Calculated properties

| Formula | Symmetry | Functional | Result |
|---|---|---|---|
| C15 Laves phase CeIr2 | - | r²SCAN | volume magnetization μ0M 0.085 T; spin polarization ratio at the Fermi level 4 % |
| Sr2PuNbO6 | C2/m | r²SCAN | volume magnetization μ0M 0.40 T |
| Ti2Fe21B6 | Fm-3m | r²SCAN | volume magnetization μ0M 1.83 T; spin polarization ratio at the Fermi level -40 % |
| PuRu2Sn | Fm-3m | r²SCAN | volume magnetization μ0M 0.67 T |
| YCrIn5 | P4/mmm | r²SCAN | volume magnetization μ0M 0.25 T; spin polarization ratio at the Fermi level -9 % |
| Mn3Cr3Sb2O16 | Cm | r2SCAN+U | volume magnetization μ0M 0.75 T |
| In3VCl6 | P21/c | r2SCAN+U+rVV10 | volume magnetization μ0M 0.088 T |
| pyrite-type RhO2 | - | r²SCAN | volume magnetization μ0M 0.33 T; spin polarization ratio at the Fermi level 29 % |
| AgPtO3 | Fd-3m | r²SCAN | volume magnetization μ0M 0.18 T; spin polarization ratio at the Fermi level -96 % |
| Ce2AgBr8 | C2/m | r2SCAN+rVV10 | volume magnetization μ0M 0.036 T; spin polarization ratio at the Fermi level 100 % |
| KPuF6 | P-31c | r²SCAN | volume magnetization μ0M 0.22 T |
| Cs3RbZn2F9 | P-3m1 | r²SCAN | volume magnetization μ0M 0.044 T; spin polarization ratio at the Fermi level -100 % |